Q: What does r2SCAN meta-GGA give for In3Eu8 (space group No. 2)?
A: The elastic constant (C24) is 0.5 GPa, the elastic constant (C25) is 5.0 GPa, the elastic constant (C26) is -0.8 GPa, the elastic constant (C34) is -0.5 GPa, the elastic constant (C35) is -2.3 GPa and the elastic constant (C36) is 0.4 GPa.